Computed values

According to r2SCAN, TbScW2C3 (#8) has a volume of the conventional unit cell (14 atoms) of 196.0 Å³.

According to r2SCAN, La3Ni2PdSn3 (#189) has a volume of the conventional unit cell (Z = 1) of 205.3 Å³ and a volume per atom of 22.81 Å³.

At the r²SCAN+U level, BiFePaO6 (#35) shows a volume of the conventional unit cell (Z = 4) of 495.0 Å³.

According to PBEsol, Sb2O3 (#227) has a volume of the conventional unit cell (Z = 16) of 1355 Å³.

According to HSE06, Sr2PdCu (R3m) has a volume of the conventional unit cell (hexagonal axes) of 395.1 Å³ and a number of atoms in the cell of 12.

According to r²SCAN+rVV10, spinel Y2CdSe4 has a volume of the conventional unit cell of 1594 Å³, a number of formula units Z of 8 and a volume per atom of 28.46 Å³.

At the r2SCAN level, Sc10Pb4N3 (I4/mmm) shows a volume of the conventional unit cell of 651.1 Å³, a number of formula units Z of 2 and a volume per atom of 19.15 Å³.

At the r²SCAN+rVV10 level, GdRhZn (#62) shows a volume of the conventional unit cell of 224.0 Å³ and a number of formula units Z of 4.

According to r2SCAN, InScAl2N4 (#111) has a volume of the conventional unit cell of 100.3 Å³ and a number of formula units Z of 1.

At the r²SCAN-L level, LaHfNi (#129) shows a volume of the conventional unit cell (6 atoms) of 137.4 Å³.

According to r2SCAN, Cd4ZnSe5 (#82) has a volume of the conventional unit cell of 548.8 Å³ and a number of formula units Z of 2.

At the PET-OMat-S (machine-learned potential) level, Ca2Br3Cl (#6) shows a volume of the conventional unit cell of 198.3 Å³, a number of formula units Z of 1 and a volume per atom of 33.04 Å³.